crystal  symmetry  system  theory  result
tetragonal Sr2CaBiN  P4/mmm  at a temperature of 300 K  r2SCAN+rVV10  κL along a 3.2 W/m-K; lattice contribution to the b-axis thermal conductivity 3.2 W/m-K; lattice thermal conductivity κl in the c direction 3.7 W/m-K
orthorhombic La2FeNiGe4  Amm2  -  r²SCAN  ωp 2.27 eV; Fermi velocity vF (rms) 3.21 ×10⁵ m/s; λ × ρ0 33.2 ×10⁻¹⁶ Ω m²; smallest intraband plasma frequency 2.06 eV; maximum plasma energy ħω_p 2.58 eV; resistivity scaling figure of merit ρλ for the best axis 25.0 ×10⁻¹⁶ Ω m²